Ba2Ti2O5 (space group Pmmm, #47) | PBEsol+DMFT | electronic specific-heat coefficient γ: 21.393 mJ/(mol K²)
Ti3Co2Cu (space group P-3m1, #164) | PBEsol+DMFT | electronic specific-heat coefficient γ: 27.720 mJ/(mol K²)
Pd3GeSe5 (space group R3, #146) | PBEsol+DMFT | electronic specific-heat coefficient γ: 5.265 mJ/(mol K²)
VNb (space group Cmmm), on the lattice of TaNb | PBEsol+DMFT | electronic specific-heat coefficient γ: 15.996 mJ/(mol K²) [lab value: unstrained VNb (Im-3m): Sommerfeld coefficient = 16.4 mJ/(mol K²)]